DFT results

Task: estimate the r2SCAN+rVV10 result for TaMoSb (tantalum molybdenum antimonide) (P4/nmm).
Answer: states at Fermi level with spin-orbit coupling 0.54 per eV per atom

Task: estimate the r²SCAN result for La2Ir4PdAs3 (lanthanum iridium palladium arsenide) (P-4m2).
Answer: states at Fermi level with spin-orbit coupling 0.31 per eV per atom

Q: What does r²SCAN give for FePt12Ga3 intermetallic (P4/mmm)?
A: The states at Fermi level with spin-orbit coupling is 0.65 per eV per atom.

Q: What does r²SCAN give for BaPt4Sn12 intermetallic (Im-3)?
A: The states at Fermi level with spin-orbit coupling is 0.47 per eV per atom.

Task: estimate the r²SCAN result for Y3Mg2RhIr2Zn (Amm2).
Answer: states at Fermi level with spin-orbit coupling 0.48 per eV per atom and cohesive energy with spin-orbit coupling 4.61 eV/atom

Q: What does r²SCAN give for Ag2InSn intermetallic (Amm2)?
A: The states at Fermi level with spin-orbit coupling is 0.33 per eV per atom.

Task: estimate the r²SCAN result for Ag6AuSn intermetallic (Pmm2).
Answer: states at Fermi level with spin-orbit coupling 0.27 per eV per atom

Task: estimate the r²SCAN result for YbAgAuSi2 (ytterbium silver gold silicide) (I-4m2).
Answer: states at Fermi level with spin-orbit coupling 0.72 per eV per atom

Q: What does r²SCAN give for Hf4FePd (P4/mcc)?
A: The states at Fermi level with spin-orbit coupling is 1.03 per eV per atom.

Task: estimate the r²SCAN result for ThRhH4 (P21/m).
Answer: states at Fermi level with spin-orbit coupling 0.20 per eV per atom

Task: estimate the r²SCAN result for Ba2Sr3Sn4 intermetallic (P2_1/c).
Answer: states at Fermi level with spin-orbit coupling 0.92 per eV per atom

Task: estimate the r²SCAN result for MgPd12Bi3 (P4/mmm).
Answer: states at Fermi level with spin-orbit coupling 0.29 per eV per atom

Q: What does r²SCAN give for ScHfSnC (scandium hafnium tin carbide) (P6_3mc)?
A: The states at Fermi level with spin-orbit coupling is 0.24 per eV per atom.

Q: What does r²SCAN give for Pt6Zn5Si (platinum zinc silicide) (Immm)?
A: The states at Fermi level with spin-orbit coupling is 0.20 per eV per atom and the cohesive energy with spin-orbit coupling is 4.17 eV/atom.

Task: estimate the r²SCAN result for K2YHfS4 (potassium yttrium hafnium sulfide) (P2/m).
Answer: states at Fermi level with spin-orbit coupling 0.31 per eV per atom and cohesive energy with spin-orbit coupling 4.85 eV/atom

Q: What does r²SCAN give for Pd3AgAu4 intermetallic (C2/m)?
A: The states at Fermi level with spin-orbit coupling is 0.34 per eV per atom.

Task: estimate the r2SCAN+rVV10 result for TlPb2Cl6 (thallium lead chloride) (P4_2/mnm).
Answer: states at Fermi level with spin-orbit coupling 0.25 per eV per atom

Q: What does r²SCAN give for MgTa4Pt5 (P4/mmm)?
A: The states at Fermi level with spin-orbit coupling is 0.40 per eV per atom and the cohesive energy with spin-orbit coupling is 6.47 eV/atom.

Q: What does r²SCAN give for AcRu2Si2 (actinium ruthenium silicide) (I4/mmm)?
A: The states at Fermi level with spin-orbit coupling is 0.30 per eV per atom.

Task: estimate the r²SCAN result for Ca2Pd4AuGa3 (P-4m2).
Answer: states at Fermi level with spin-orbit coupling 0.37 per eV per atom

Q: What does r2SCAN+rVV10 give for Pu2Br4Cl (R-3m)?
A: The states at Fermi level with spin-orbit coupling is 1.29 per eV per atom.

Q: What does r²SCAN give for La2Fe4Sb5 (Cm)?
A: The states at Fermi level with spin-orbit coupling is 0.46 per eV per atom.

Q: What does r²SCAN give for Pd6Cu5Au intermetallic (Cmmm)?
A: The states at Fermi level with spin-orbit coupling is 0.55 per eV per atom.

Q: What does r²SCAN give for Ca2PuHfN4 (calcium plutonium hafnium nitride) (P2/m)?
A: The states at Fermi level with spin-orbit coupling is 0.008 per eV per atom.

Q: What does r²SCAN give for LaRhIrGa2 intermetallic (P4/nmm)?
A: The states at Fermi level with spin-orbit coupling is 0.46 per eV per atom.

Q: What does r²SCAN give for Ta2NbMo3 intermetallic (P4/mmm)?
A: The states at Fermi level with spin-orbit coupling is 0.53 per eV per atom.

Task: estimate the r2SCAN+rVV10 result for AuAsTe (Ima2).
Answer: states at Fermi level with spin-orbit coupling 0.30 per eV per atom

Q: What does r2SCAN+rVV10 give for Y2NiTe (yttrium nickel telluride) (R3m)?
A: The states at Fermi level with spin-orbit coupling is 0.32 per eV per atom.

Q: What does r²SCAN give for Au3Bi intermetallic (Pmmn)?
A: The states at Fermi level with spin-orbit coupling is 0.40 per eV per atom.

Task: estimate the r²SCAN result for HfZrSbAs (P-6m2).
Answer: states at Fermi level with spin-orbit coupling 0.26 per eV per atom

Q: What does r2SCAN+rVV10 give for BaSnTe2F (P4/nmm)?
A: The states at Fermi level with spin-orbit coupling is 0.45 per eV per atom.

Q: What does r²SCAN give for Mg2PdPt6 (P42/mnm)?
A: The states at Fermi level with spin-orbit coupling is 0.55 per eV per atom.